- CeNi2Al3 (P6/mmm): PBE0 spin moment per Ce atom 0.98 Bohr magnetons
- BaV2O6 (C222, orthorhombic): r2SCAN (remark: signs depend on the cell's orientation) SHG tensor component d14 0.46 pm/V
- melt-quenched amorphous Ga15As5Te69.6Se10.4 (at.%): a learned potential ρ 5.391 g/cm3, number of atoms per unit volume 29.188 atoms/nm³, mean coordination number ⟨r⟩ 2.629
- MoO2Cl2 (R32, rhombohedral): r2SCAN G 6 GPa, elastic modulus 15 GPa
- TiTa2Ge6 (C222, orthorhombic): r2SCAN shortest Ge–Ge distance 2.64 Å, shortest Ti–Ge distance 2.65 Å, shortest Ta–Ge distance 2.68 Å
- BaMo(PO4)2 (P-3, trigonal): r²SCAN+U 2p-projected electron count per O site in the occupied bands 5.0, O 2p-band center vs. VBM (occupied states) -3.82 eV
- CsTi(C2O4)2·5H2O (P2_1/m, monoclinic): r²SCAN+U+rVV10 magnetization M 0.03 μ_B/atom
- NbO(AsO4) (P4/n, tetragonal), Si_As center: r²SCAN with HSE06 band edges zero-phonon line energy E_ZPL for capture of an electron by the defect with charge 0 3.80 eV, Franck-Condon shift dFC for capture of an electron by a center of charge 0 1.30 eV, mean phonon energy of the q → q − 1 electron-capture transition with q = 0 66 meV, HR factor S, lower limit (e⁻ capture, charge state 0) 19.8, classical energy barrier to non-radiative electron capture by the defect in charge state 0 1.19 eV, photoluminescence peak energy for radiative recombination of a conduction-band electron with the defect in charge state 0 2.50 eV
- LaAlO3 (P-1, triclinic): HSE06 computed Eg 6.01 eV [experimental value: LaAlO3 (perovskite): band gap 5.6 eV (d-state bandgap)]
- Sr6Pt11Sn12 (Ibam, orthorhombic): r2SCAN D(EF) 0.41 per eV per atom
- Hf2WFe5B2 (P4/mbm, tetragonal): r2SCAN computed E_gap with SO coupling 0.00 eV
- CeFeCl6 (C2/m, monoclinic): r²SCAN+U+rVV10 shifted to the HSE06 gap computed blueshift of the absorption onset from the bandgap 0.21 eV, photon energy hν at the 10 per micron onset of direct absorption 1.98 eV, linear absorption coefficient (direct transitions, 589 nm) 1.3 per μm, ideal solar cell efficiency η (thickness L = 0.5 μm, direct absorption) 22.0 %